Calculations on TaAs (space group I41md) with r2SCAN + SOC (remark: The undoped crystal's own electrons and holes change the coefficient by 10 μV/K or more up to 10²⁰ per cm³ at 300 K, up to 10²⁰ at 600 K and up to 10²¹ at 900 K, and the second set's often at heavier doping and lower temperature too. Those values, of which some even have their sign reversed, hang on the overlap, and on giving electrons and holes the same relaxation time. r2SCAN can close a real gap. HSE06 gives these bands no gap) yield a undoped conductivity over relaxation time (300 K) of 12 ×10¹⁸ per Ω m s, a undoped conductivity over relaxation time (600 K) of 25 ×10¹⁸ per Ω m s and a undoped conductivity over relaxation time (900 K) of 39 ×10¹⁸ per Ω m s.
Calculations on wurtzite InN with r2SCAN + SOC (remark: The undoped crystal's own electrons and holes change the coefficient by 10 μV/K or more up to 10¹⁹ per cm³ at 300 K, up to 10²⁰ at 600 K and up to 10²⁰ at 900 K, and the second set's often at heavier doping and lower temperature too. Those values, of which some even have their sign reversed, hang on the gap, and on giving electrons and holes the same relaxation time. r2SCAN usually makes a gap too narrow. HSE06 gives these bands a gap of 0.68 eV) yield a undoped conductivity over relaxation time (300 K) of 0.33 ×10¹⁸ per Ω m s, a undoped conductivity over relaxation time (600 K) of 1.2 ×10¹⁸ per Ω m s and a undoped conductivity over relaxation time (900 K) of 2.6 ×10¹⁸ per Ω m s.
Calculations on Ca3Al2As4 (space group C2/c) with r2SCAN + SOC yield a undoped conductivity over relaxation time (best conducting, 900 K) of 0.0016 ×10¹⁸ per Ω m s, a undoped conductivity over relaxation time (second, 900 K) of 0.00072 ×10¹⁸ per Ω m s and a undoped conductivity over relaxation time (third, 900 K) of 0.00059 ×10¹⁸ per Ω m s.
Calculations on La2BiO5 (space group P21/c) with HSE06 + SOC yield a undoped conductivity over relaxation time (300 K) of 0.71 ×10¹⁸ per Ω m s, a undoped conductivity over relaxation time (600 K) of 4.5 ×10¹⁸ per Ω m s and a undoped conductivity over relaxation time (900 K) of 9.3 ×10¹⁸ per Ω m s.
Calculations on Cu2SnSe2S (space group Cmc21) with r2SCAN + SOC (remark: The undoped crystal's own electrons and holes change the coefficient by 10 μV/K or more up to 10¹⁹ per cm³ at 300 K, up to 10²⁰ at 600 K and up to 10²⁰ at 900 K, and the second set's often at heavier doping and lower temperature too. Those values, of which some even have their sign reversed, hang on the gap, and on giving electrons and holes the same relaxation time. r2SCAN usually makes a gap too narrow. HSE06 gives these bands a gap of 0.43 eV) yield a undoped conductivity over relaxation time (c, 300 K) of 0.84 ×10¹⁸ per Ω m s, a undoped conductivity over relaxation time (c, 600 K) of 2.6 ×10¹⁸ per Ω m s and a undoped conductivity over relaxation time (c, 900 K) of 5.3 ×10¹⁸ per Ω m s.
Calculations on GeSb2Se4 (space group R-3m) with r2SCAN + SOC (remark: The undoped crystal's own electrons and holes change the coefficient by 10 μV/K or more up to 10¹⁹ per cm³ at 600 K and up to 10¹⁹ at 900 K, and the second set's often at heavier doping and lower temperature too. Those values hang on the gap, and on giving electrons and holes the same relaxation time. r2SCAN usually makes a gap too narrow. HSE06 gives these bands a gap of 0.30 eV) yield a undoped conductivity over relaxation time (300 K) of 0.013 ×10¹⁸ per Ω m s, a undoped conductivity over relaxation time (600 K) of 0.28 ×10¹⁸ per Ω m s and a undoped conductivity over relaxation time (900 K) of 1.2 ×10¹⁸ per Ω m s.
With HSE06 + SOC, we obtain for BeZnGe2As4 (space group I-4) a undoped conductivity over relaxation time (600 K) of 3.7e-05 ×10¹⁸ per Ω m s and a undoped conductivity over relaxation time (900 K) of 0.0040 ×10¹⁸ per Ω m s.
With HSE06 + SOC, we obtain for AgCdInS3 (space group Cm) a undoped conductivity over relaxation time (best conducting, 900 K) of 0.0044 ×10¹⁸ per Ω m s, a undoped conductivity over relaxation time (second, 900 K) of 0.0029 ×10¹⁸ per Ω m s and a undoped conductivity over relaxation time (third, 900 K) of 0.0026 ×10¹⁸ per Ω m s.
Calculations on BaInAsO (space group Pmc21) with r2SCAN + SOC (remark: The undoped crystal's own electrons and holes change the coefficient by 10 μV/K or more up to 10¹⁸ per cm³ at 600 K and up to 10¹⁹ at 900 K, and the second set's often at heavier doping and lower temperature too. Those values hang on the gap, and on giving electrons and holes the same relaxation time. r2SCAN usually makes a gap too narrow. HSE06 gives these bands a gap of 1.08 eV) yield a undoped conductivity over relaxation time (a, 600 K) of 0.014 ×10¹⁸ per Ω m s, a undoped conductivity over relaxation time (a, 900 K) of 0.22 ×10¹⁸ per Ω m s, a undoped conductivity over relaxation time (b, 600 K) of 0.0040 ×10¹⁸ per Ω m s, a undoped conductivity over relaxation time (b, 900 K) of 0.057 ×10¹⁸ per Ω m s, a undoped conductivity over relaxation time (c, 600 K) of 0.0099 ×10¹⁸ per Ω m s and a undoped conductivity over relaxation time (c, 900 K) of 0.15 ×10¹⁸ per Ω m s.
With HSE06 + SOC, we obtain for PbSe3 (space group P21/m) a undoped conductivity over relaxation time (third, 300 K) of 0.0013 ×10¹⁸ per Ω m s, a undoped conductivity over relaxation time (third, 600 K) of 0.16 ×10¹⁸ per Ω m s and a undoped conductivity over relaxation time (third, 900 K) of 0.92 ×10¹⁸ per Ω m s.
Calculations on Mg2Ga2Se5 (space group P-3m1) with HSE06 + SOC yield a undoped conductivity over relaxation time (a, 900 K) of 0.0030 ×10¹⁸ per Ω m s and a undoped conductivity over relaxation time (c, 900 K) of 0.0011 ×10¹⁸ per Ω m s.
With r2SCAN + SOC, we obtain for Li3RhH4 (space group Cmcm) (remark: The undoped crystal's own electrons and holes change the coefficient by 10 μV/K or more up to 10¹⁹ per cm³ at 600 K and up to 10²⁰ at 900 K, and the second set's often at heavier doping and lower temperature too. Those values, of which some even have their sign reversed, hang on the gap, and on giving electrons and holes the same relaxation time. r2SCAN usually makes a gap too narrow. HSE06 gives these bands a gap of 1.00 eV) a undoped conductivity over relaxation time (300 K) of 0.00050 ×10¹⁸ per Ω m s, a undoped conductivity over relaxation time (600 K) of 0.19 ×10¹⁸ per Ω m s and a undoped conductivity over relaxation time (900 K) of 1.7 ×10¹⁸ per Ω m s.
With r2SCAN + SOC, we obtain for tetragonal TlInSe2 (space group I4/mcm) (remark: The undoped crystal's own electrons and holes change the coefficient by 10 μV/K or more up to 10¹⁸ per cm³ at 900 K, and the second set's often at heavier doping and lower temperature too. Those values hang on the gap, and on giving electrons and holes the same relaxation time. r2SCAN usually makes a gap too narrow. HSE06 gives these bands a gap of 0.89 eV) a undoped conductivity over relaxation time (600 K) of 0.0028 ×10¹⁸ per Ω m s and a undoped conductivity over relaxation time (900 K) of 0.054 ×10¹⁸ per Ω m s.
Calculations on ZnIn2SnSb4 (space group I-42m) with HSE06 + SOC yield a undoped conductivity over relaxation time (a, 300 K) of 0.012 ×10¹⁸ per Ω m s, a undoped conductivity over relaxation time (a, 600 K) of 0.22 ×10¹⁸ per Ω m s, a undoped conductivity over relaxation time (a, 900 K) of 0.75 ×10¹⁸ per Ω m s, a undoped conductivity over relaxation time (c, 300 K) of 0.011 ×10¹⁸ per Ω m s, a undoped conductivity over relaxation time (c, 600 K) of 0.20 ×10¹⁸ per Ω m s and a undoped conductivity over relaxation time (c, 900 K) of 0.67 ×10¹⁸ per Ω m s.
With r2SCAN + SOC, we obtain for ZnGa2Se4 (space group P-42m) a undoped conductivity over relaxation time (a, 900 K) of 0.00038 ×10¹⁸ per Ω m s and a undoped conductivity over relaxation time (c, 900 K) of 0.00034 ×10¹⁸ per Ω m s.
With r2SCAN + SOC, we obtain for Ba2CaGa2P4 (space group C2/m) (remark: The undoped crystal's own electrons and holes change the coefficient by 10 μV/K or more up to 10¹⁹ per cm³ at 600 K and up to 10²⁰ at 900 K, and the second set's often at heavier doping and lower temperature too. Those values, of which some even have their sign reversed, hang on the gap, and on giving electrons and holes the same relaxation time. r2SCAN usually makes a gap too narrow. HSE06 gives these bands a gap of 0.86 eV) a undoped conductivity over relaxation time (best conducting, 300 K) of 0.00064 ×10¹⁸ per Ω m s, a undoped conductivity over relaxation time (best conducting, 600 K) of 0.23 ×10¹⁸ per Ω m s, a undoped conductivity over relaxation time (best conducting, 900 K) of 2.1 ×10¹⁸ per Ω m s, a undoped conductivity over relaxation time (second, 300 K) of 0.00022 ×10¹⁸ per Ω m s, a undoped conductivity over relaxation time (second, 600 K) of 0.066 ×10¹⁸ per Ω m s and a undoped conductivity over relaxation time (second, 900 K) of 0.52 ×10¹⁸ per Ω m s.